First-principles data

According to vdW-DF-cx, AuCl (space group Cmme) has a unit cell volume of 200.2 Å³ and a number of atoms in the cell of 8. According to HISS, Sc2Te (space group I4/mmm) has a unit cell volume (Z = 4) of 268.8 Å³. At the OFR2 level, Ti$_6$Al$_3$C$_2$N (space group Cm) shows a unit cell volume (24 atoms) of 323.0 Å³. According to PET-OMAD-S (machine-learned potential), La$_3$Al$_2$In$_4$ (space group C2/m) has a unit cell volume (18 atoms) of 467.1 Å³. According to HSE, monoclinic Rb3RhCl2F4 (space group C2/m) has a unit cell volume (Z = 2) of 524.5 Å³. According to r²SCAN, Rh$_7$Bi (space group Fm$\bar{3}$m) has a unit cell volume (Z = 4) of 474.6 Å³. At the PET-MAD-S 1.6 (machine-learned potential) level, InAlBi$_2$ (space group I$\bar{4}$2d) shows a unit cell volume of 562.4 Å³ and a number of formula units Z of 4. According to r2SCAN+rVV10, Mg$_2$CoSe$_3$ (space group Cm) has a unit cell volume (Z = 24) of 2952 Å³.